Computed values

Q: What does r2SCAN+rVV10 give for Ga2Se2S (I4_1md)?
A: The rms atomic displacement of gallium per Cartesian direction at 0 K is 0.046 Å, the rms atomic displacement of selenium per Cartesian direction at 0 K is 0.045 Å and the rms atomic displacement of sulfur per Cartesian direction at 0 K is 0.067 Å.

Task: estimate the r2SCAN meta-GGA result for Al(IO3)3 (P6_3).
Answer: rms atomic displacement of aluminum per Cartesian direction at 0 K 0.046 Å, rms atomic displacement of iodine per Cartesian direction at 0 K 0.035 Å and rms atomic displacement of oxygen per Cartesian direction at 0 K 0.062 Å

Task: estimate the r2SCAN+rVV10 result for Zn4Te3Se (P-43m).
Answer: rms atomic displacement of zinc per Cartesian direction at 0 K 0.049 Å, rms atomic displacement of tellurium per Cartesian direction at 0 K 0.039 Å and rms atomic displacement of selenium per Cartesian direction at 0 K 0.043 Å

Q: What does r2SCAN+rVV10 give for RbAgTe (P63/mmc)?
A: The rms atomic displacement of rubidium per Cartesian direction at 0 K is 0.054 Å, the rms atomic displacement of silver per Cartesian direction at 0 K is 0.049 Å and the rms atomic displacement of tellurium per Cartesian direction at 0 K is 0.044 Å.

Task: estimate the r2SCAN meta-GGA result for Nb21S8 (I4/m).
Answer: rms atomic displacement of niobium per Cartesian direction at 0 K 0.035 Å and rms atomic displacement of sulfur per Cartesian direction at 0 K 0.044 Å

Q: What does r2SCAN+rVV10 give for Ba2Sb (I4/mmm)?
A: The rms atomic displacement of barium per Cartesian direction at 0 K is 0.047 Å and the rms atomic displacement of antimony per Cartesian direction at 0 K is 0.044 Å.

Task: estimate the r2SCAN meta-GGA result for SrSm2Al2O7 (I4/mmm).
Answer: rms atomic displacement of strontium per Cartesian direction at 0 K 0.038 Å, rms atomic displacement of samarium per Cartesian direction at 0 K 0.030 Å, rms atomic displacement of aluminum per Cartesian direction at 0 K 0.042 Å and rms atomic displacement of oxygen per Cartesian direction at 0 K 0.055 Å

Task: estimate the r2SCAN meta-GGA result for Zn2SnSiAs4 (I-4).
Answer: rms atomic displacement of zinc per Cartesian direction at 0 K 0.048 Å, rms atomic displacement of tin per Cartesian direction at 0 K 0.038 Å, rms atomic displacement of silicon per Cartesian direction at 0 K 0.049 Å and rms atomic displacement of arsenic per Cartesian direction at 0 K 0.041 Å